Simulation summary

Formula & Space group & Case & Theory & Phonon thermal conductivity (κ$_{ph}$) [W/m-K] & Isotopically pure lattice thermal conductivity [W/m-K] & Lattice thermal conductivity at a grain size of 100 nm [W/m-K] & Lattice thermal diffusivity (D$_{lat}$) [mm²/s] & Constant-volume heat capacity [MJ/(m³ K)] & Heat-capacity-weighted phonon–phonon linewidth in per cent of frequency \\
\hline
triclinic Ca$_{3}$Mg$_{2}$Fe(CO$_{3}$)$_{6}$ & P$\bar{1}$ & T = 300 K & r²SCAN+U & 4.5 & 4.5 & 3.6 & 1.9 & 2.40 & 2.1 \\